Computed values

zincblende GeSi, nickel dopant on a silicon site (Ni<sub>Si</sub>), in the growth that favours it most
functional: r²SCAN with HSE06 band edges
remark: further charges may be stable
defect formation energy at mid-gap: 2.48 eV

orthorhombic BrF<sub>3</sub> in Cmc2<sub>1</sub>
functional: r²SCAN+rVV10 shifted to the HSE06 gap
a-axis refractive index at 589 nm: 1.42
real part of the refractive index for E ∥ b at 589 nm: 1.92
refractive index for 589 nm light polarised parallel to the c-axis: 1.97

tetragonal WAl<sub>2</sub>O<sub>6</sub> in P4<sub>2</sub>/mnm, free carriers (electrons)
functional: HSE06+SOC
peak thermoelectric power factor per relaxation time at 300 K: 5.0 ×10¹⁰ W/(m K² s)
peak thermoelectric power factor per relaxation time at 600 K: 13 ×10¹⁰ W/(m K² s)
peak thermoelectric power factor per relaxation time at 900 K: 22 ×10¹⁰ W/(m K² s)

rhombohedral MoCa<sub>3</sub>O<sub>6</sub> in R-3c
functional: r²SCAN+U
bulk modulus B: 99 GPa